Computed values

When AlIrMgLi (R-3m) is calculated with r2SCAN meta-GGA, the cell volume V (hexagonal axes, Z = 6) is 349.0 Å³.
When alpha-Bi is calculated with PET-OMat-S (machine-learned potential), the volume of the conventional unit cell (hexagonal axes, 6 atoms) is 220.1 Å³.
We ran r2SCAN meta-GGA on Al5N4 (Cmc21) and found that its cell volume V is 407.2 Å³ and its number of formula units Z is 4.
When InAu6Sr2 (Fm-3m) is calculated with MS1, the unit cell volume is 848.0 Å³, the number of formula units Z is 4 and the volume per atom is 23.56 Å³.
When ReW3 (Immm) is calculated with r2SCAN meta-GGA, the unit-cell volume (Z = 2) is 125.4 Å³.
We ran PET-OMAD-S (machine-learned potential) on Cd2SrAs2 (P-3m1) and found that its cell volume V is 125.2 Å³ and its number of atoms in the cell is 5.
We ran r2SCAN meta-GGA on Mo4Hf9B (P63/mmc) and found that its cell volume V is 533.7 Å³ and its number of formula units Z is 2.
We ran GGA-PBE on NaCl-type SnP and found that its cell volume is 178.9 Å³ and its number of atoms in the cell is 8.
When Al2TeSe2 (I41md) is calculated with r2SCAN+rVV10, the conventional cell volume (Z = 4) is 563.2 Å³ and the volume per atom is 28.16 Å³.
When Lu2S3 (Pnma) is calculated with r2SCAN meta-GGA, the unit cell volume is 406.2 Å³, the number of formula units Z is 4 and the volume per atom is 20.31 Å³.
We ran SevenNet-0 (machine-learned potential) on cubic NaTaO3 (Pm-3m) and found that its unit cell volume is 63.16 Å³ and its number of formula units Z is 1.
When ZnLi2Si (P63/mmc) is calculated with r2SCAN+rVV10, the volume of the unit cell (8 atoms) is 123.8 Å³ and the volume per atom is 15.48 Å³.
We ran r2SCAN meta-GGA on Pb3NiLa5 (P63/mcm) and found that its volume of the unit cell is 580.0 Å³ and its number of formula units Z is 2.
When PbCsI2Br perovskite (P4/mmm) is calculated with GGA-PBEsol, the unit cell volume (5 atoms) is 230.5 Å³.
We ran PET-MAD-S 1.6 (machine-learned potential) on CaLi2Br4 (C2/m) and found that its volume of the conventional unit cell (Z = 2) is 400.6 Å³ and its volume per atom is 28.61 Å³.
When HfTi2CN2 (Imm2) is calculated with HSE03, the volume of the conventional unit cell (Z = 2) is 124.8 Å³.
When Zn2Pt5Nb (I4/mmm) is calculated with r2SCAN meta-GGA, the cell volume V (Z = 2) is 239.8 Å³.
We ran r2SCAN meta-GGA on W3ThCs2O12 (R-3m) and found that its unit cell volume (hexagonal axes) is 910.4 Å³, its number of atoms in the cell is 54 and its volume per atom is 16.86 Å³.
We ran DFT-LDA on SnZnO2 (I4mm) and found that its unit-cell volume is 125.4 Å³ and its number of atoms in the cell is 8.
We ran r2SCAN meta-GGA on NbIr4Al5 (P4/mmm) and found that its unit-cell volume is 140.5 Å³ and its number of formula units Z is 1.
When Pb2Rb2O3 (I213) is calculated with r2SCAN meta-GGA, the unit-cell volume (28 atoms) is 673.4 Å³.
When Zn3BN3 (P4/mmm) is calculated with MACE-MPA-0 (machine-learned potential), the cell volume (7 atoms) is 76.41 Å³.
When BiRb2H (Pnma) is calculated with r2SCAN meta-GGA, the cell volume is 616.0 Å³, the number of atoms in the cell is 16 and the volume per atom is 38.50 Å³.
When Au4Cu4Ru (I4/mmm) is calculated with GGA-PBEsol, the volume of the unit cell (Z = 2) is 257.1 Å³ and the volume per atom is 14.28 Å³.
We ran r2SCAN+rVV10 on AuRbS (P21/m) and found that its cell volume (Z = 6) is 558.2 Å³ and its volume per atom is 31.01 Å³.
When GaInP2 (Cm) is calculated with GGA-PBE, the volume of the unit cell is 563.4 Å³ and the number of formula units Z is 6.
When Ni6Ho6P17 (I-43m) is calculated with GGA-PBE, the cell volume V (58 atoms) is 972.1 Å³ and the volume per atom is 16.76 Å³.
We ran HSE06 hybrid DFT on Ba3La6CoIr2 (P-31m) and found that its volume of the unit cell is 477.6 Å³ and its number of atoms in the cell is 12.
When HfZrSe4 (P-3m1) is calculated with PBE+D3(BJ), the unit cell volume is 145.6 Å³ and the number of formula units Z is 1.
We ran r2SCAN meta-GGA on AuKCs (Pnma) and found that its unit-cell volume (12 atoms) is 519.1 Å³ and its volume per atom is 43.26 Å³.
We ran MACE-MPA-0 (machine-learned potential) on Al2Ga3In2P7 (R3m) and found that its cell volume (hexagonal axes, 42 atoms) is 942.7 Å³ and its volume per atom is 22.45 Å³.
We ran r2SCAN meta-GGA on Fe2HfSiC (Cmcm) and found that its unit cell volume is 246.0 Å³ and its number of atoms in the cell is 20.